[SevenNet-l3i5 (machine-learned potential)] Hf2PbSnO6 (Amm2): unit cell volume (20 atoms) = 291.3 Å³
[DFT (PBEsol)] InMnO3 (P63/mmc) (remark: not the ground state): unit cell volume = 115.3 Å³, number of formula units Z = 2
[DFT (PBEsol)] InCuPtZr (P4_2/mmc): unit cell volume (Z = 2) = 135.6 Å³
[PET-MAD-S 1.6 (machine-learned potential)] CaSrSi (P-62m): unit cell volume = 272.5 Å³, number of formula units Z = 3